rigid-ion Morse (force field) run on MgScAlO4 in R3m finished: unit cell volume (hexagonal axes, 21 atoms) = 225.9 Å³, volume per atom = 10.76 Å³
r2SCAN run on Na2S3 (sodium trisulfide) in No. 43 finished: unit cell volume = 1024 Å³, number of atoms in the cell = 40, volume per atom = 25.60 Å³
r²SCAN+SOC run on Sr2Cu in No. 139 finished: unit cell volume (6 atoms) = 210.2 Å³
r²SCAN+D3(BJ) run on La2SbSe in P4/mmm finished: unit cell volume = 126.0 Å³, number of atoms in the cell = 4
LDA run on TiTaW2 in F-43m finished: unit cell volume (Z = 4) = 249.7 Å³
PBE run on K2MgFeF6 in No. 12 finished: unit cell volume = 282.8 Å³, number of formula units Z = 2, volume per atom = 14.14 Å³
PBEsol run on CuSnZnMnSe4 in No. 5 finished: unit cell volume (16 atoms) = 384.8 Å³
r2SCAN run on VTiCN in No. 10 finished: unit cell volume = 73.86 Å³, number of formula units Z = 2